First-principles data

compound  symmetry  functional  temperature coefficient of resistivity at 300 K [% per K]  electrical resistivity at 77 K [μΩ cm]  resistivity of a 8 nm nanowire along the most favorable of the three axes at 300 K [μΩ cm]  current-weighted MFP at 300 K [nm]  τ_Drude (300 K) [fs]  electronic thermal conductivity from the Wiedemann–Franz law at 300 K [W/(m K)]
Hf4AlAs  I422  PBEsol+SOC  0.35  5.9  40  9.1  19  22
ThRhSi3  I4mm  PBEsol+SOC  0.38  3.8  37  7.5  12  26
C40 TaSi2  P6422  r²SCAN  0.40  3.3  33  8.7  12  25
Y2CoAl4Ge2  I4/mmm  r²SCAN  0.37  2.7  33  15  25  35
Ho2CdGe2  P4/mbm  r²SCAN  0.35  7.1  47  8.8  14  19
NbMoNi6  Pmm2  r²SCAN  0.38  3.3  22  6.1  17  26
1H-CaAlSi  P-6m2  r²SCAN  0.35  9.2  51  4.4  5.6  16
Zr2ZnN  Cmcm  r²SCAN  0.39  11  55  3.1  6.5  9.8